Calculated properties

Calculations on the AlN(000-1)–LaZn4 interface with r2SCAN with HSE06 band edges (remark: this method failed its lab check) yield an n-type Schottky barrier height of 2.97 eV and a p-type Schottky barrier height of 2.64 eV.
With r2SCAN+rVV10 with HSE06 band edges, we obtain for Fm-3m Al(100) on Pmn21 Te2SO7(010) (remark: this method failed a lab check: a barrier's change between two metals on one substrate) an n-type Schottky barrier height of 2.33 eV and a p-type Schottky barrier height of 2.49 eV.
With r2SCAN with HSE06 band edges, we obtain for the GaN(10-10)–ErGa2 interface (remark: this method failed its lab check; 4f levels left out) an n-type Schottky barrier height of 0.52 eV and a p-type Schottky barrier height of 2.63 eV.
Calculations on the CdZnTe2(110)–Os interface with r2SCAN with HSE06 band edges (remark: this method failed a lab check: a barrier's change between two contacts on one III–V crystal; this method failed a lab check: a barrier's change between two nitrides or other such compounds on Si or Ge) yield an n-type Schottky barrier height of 0.625 eV and a p-type Schottky barrier height of 0.852 eV.